DFT results

Within r2SCAN with spin–orbit coupling, electrons in Sr3Rh8B6 (Fmmm) (remark: The undoped crystal's own electrons and holes change the coefficient by 10 μV/K or more up to 10²¹ per cm³ at 300 K, up to 10²¹ at 600 K and up to 10²¹ at 900 K, and the second set's often at heavier doping and lower temperature too. Those values, of which some even have their sign reversed, hang on the overlap, and on giving electrons and holes the same relaxation time. r2SCAN can close a real gap. HSE06 gives these bands no gap) is found to have a thermopower S with 1e+18 carriers/cm³ at 300 K of 2 μV/K, a thermopower S with 1e+19 carriers/cm³ at 300 K of 2 μV/K, a thermopower S with 1e+20 carriers/cm³ at 300 K of 3 μV/K and a thermopower S with 1e+21 carriers/cm³ at 300 K of 6 μV/K. Conduction-band electrons in Ba₂SrHf₂O₇ (I4/mmm) was studied in r2SCAN with spin–orbit coupling, where its thermopower S with 1e+18 carriers/cm³ at 300 K equals -574 μV/K, its thermopower S with 1e+19 carriers/cm³ at 300 K equals -380 μV/K, its thermopower S with 1e+20 carriers/cm³ at 300 K equals -205 μV/K and its thermopower S with 1e+21 carriers/cm³ at 300 K equals -49 μV/K. Conduction-band electrons in BaLaAuSe₂S (Cmcm) was studied in HSE06 with spin–orbit coupling, where its thermopower S with 1e+18 carriers/cm³ at 300 K equals -461 μV/K, its thermopower S with 1e+19 carriers/cm³ at 300 K equals -267 μV/K, its thermopower S with 1e+20 carriers/cm³ at 300 K equals -108 μV/K and its thermopower S with 1e+21 carriers/cm³ at 300 K equals -29 μV/K. Holes in marcasite-type cobalt diarsenide was studied in HSE06 with spin–orbit coupling, where its thermopower S with 1e+18 carriers/cm³ at 300 K equals -2 μV/K, its thermopower S with 1e+19 carriers/cm³ at 300 K equals -2 μV/K, its thermopower S with 1e+20 carriers/cm³ at 300 K equals -2 μV/K and its thermopower S with 1e+21 carriers/cm³ at 300 K equals 1 μV/K. Within r2SCAN with spin–orbit coupling, holes in K5La4Si4O16F (I-4) (remark: The holes are so heavy that they may hop rather than move in bands, which the calculation assumes) is found to have a thermopower S with 1e+18 carriers/cm³ at 300 K of 782 μV/K, a thermopower S with 1e+19 carriers/cm³ at 300 K of 583 μV/K, a thermopower S with 1e+20 carriers/cm³ at 300 K of 385 μV/K and a thermopower S with 1e+21 carriers/cm³ at 300 K of 188 μV/K. Conduction-band electrons in InAlAs₂ (R3m) was studied in HSE06 with spin–orbit coupling, where its thermopower S with 1e+18 carriers/cm³ at 300 K equals -188 μV/K, its thermopower S with 1e+19 carriers/cm³ at 300 K equals -60 μV/K and its thermopower S with 1e+20 carriers/cm³ at 300 K equals -60 μV/K. Within r2SCAN with spin–orbit coupling, conduction-band electrons in K₃ReO₂(CN)₄ (P1̄) (remark: The electrons are so heavy that they may hop rather than move in bands, which the calculation assumes) is found to have a thermopower S with 1e+18 carriers/cm³ at 300 K of -757 μV/K, a thermopower S with 1e+19 carriers/cm³ at 300 K of -558 μV/K, a thermopower S with 1e+20 carriers/cm³ at 300 K of -359 μV/K and a thermopower S with 1e+21 carriers/cm³ at 300 K of -152 μV/K. Within r2SCAN with spin–orbit coupling, conduction-band electrons in sodium tetrafluoroberyllate (P2₁/c) is found to have a thermopower S with 1e+18 carriers/cm³ at 300 K of -433 μV/K, a thermopower S with 1e+19 carriers/cm³ at 300 K of -240 μV/K and a thermopower S with 1e+20 carriers/cm³ at 300 K of -83 μV/K. Holes in BiGaTeO₆ (P312) was studied in r2SCAN with spin–orbit coupling, where its thermopower S with 1e+18 carriers/cm³ at 300 K equals 494 μV/K, its thermopower S with 1e+19 carriers/cm³ at 300 K equals 298 μV/K, its thermopower S with 1e+20 carriers/cm³ at 300 K equals 126 μV/K and its thermopower S with 1e+21 carriers/cm³ at 300 K equals 45 μV/K. Within r2SCAN with spin–orbit coupling, holes in Na₂CaP₄O₁₂ (P4/nbm) is found to have a thermopower S with 1e+18 carriers/cm³ at 300 K of 568 μV/K, a thermopower S with 1e+19 carriers/cm³ at 300 K of 371 μV/K and a thermopower S with 1e+20 carriers/cm³ at 300 K of 184 μV/K. Electrons in La2ZnPdO6 (P21/c) was studied in r2SCAN with spin–orbit coupling, where its thermopower S with 1e+18 carriers/cm³ at 300 K equals -620 μV/K, its thermopower S with 1e+19 carriers/cm³ at 300 K equals -423 μV/K, its thermopower S with 1e+20 carriers/cm³ at 300 K equals -236 μV/K and its thermopower S with 1e+21 carriers/cm³ at 300 K equals -85 μV/K. Conduction-band electrons in Ga₂GeTe (I4̄2d) was studied in r2SCAN with spin–orbit coupling (remark: The undoped crystal's own electrons and holes change the coefficient by 10 μV/K or more up to 10¹⁸ per cm³ at 900 K, and the second set's often at heavier doping and lower temperature too. Those values hang on the gap, and on giving electrons and holes the same relaxation time. r2SCAN usually makes a gap too narrow. HSE06 gives these bands a gap of 1.00 eV), where its thermopower S with 1e+18 carriers/cm³ at 300 K equals -160 μV/K, its thermopower S with 1e+19 carriers/cm³ at 300 K equals -152 μV/K and its thermopower S with 1e+20 carriers/cm³ at 300 K equals -86 μV/K.